First-principles data

Q: What does r2SCAN+rVV10 give for orthorhombic Cs3TaSe4 [Pnma]?
A: The specific heat at constant volume at 298 K is 0.216 J/(g K).

Q: What does r2SCAN give for tetragonal YBi2O4Cl [P4/mmm]?
A: The specific heat at constant volume at 298 K is 0.279 J/(g K).